Calculated properties

1. intermetallic YRh<sub>2</sub>Zn [P4/mmm]: r2SCAN formation energy per atom -0.68 eV atom⁻¹
2. potassium molybdenum chloride K<sub>3</sub>Mo<sub>2</sub>Cl<sub>9</sub> [R3]: r²SCAN+U formation energy per atom -1.71 eV atom⁻¹
3. rubidium molybdenum oxide Rb<sub>2</sub>Mo<sub>3</sub>O<sub>10</sub> [Pnma]: r2SCAN formation energy per atom -2.20 eV atom⁻¹
4. YLi<sub>2</sub>B<sub>2</sub>C [I4/mmm]: r2SCAN formation energy per atom -0.27 eV atom⁻¹